Crystal  Space group  Functional  Result
RhNi2FeN  P4/mmm, #123  r2SCAN meta-GGA  3d-projected local density of states at the Fermi level per eV per iron atom 0.45; 3d-projected local density of states at the Fermi level per eV per nickel atom 0.94; 4d-projected local density of states at the Fermi level per eV per rhodium atom 1.00; 2p-projected local density of states at the Fermi level per eV per nitrogen atom 0.26
Ga4Au3Sr2Si  P-4m2, #115  r2SCAN meta-GGA  4d-projected local density of states at the Fermi level per eV per strontium atom 0.43; 5d-projected local density of states at the Fermi level per eV per gold atom 0.099; 4s-projected local density of states at the Fermi level per eV per gallium atom 0.066; 4p-projected local density of states at the Fermi level per eV per gallium atom 0.44; 3p-projected local density of states at the Fermi level per eV per silicon atom 0.31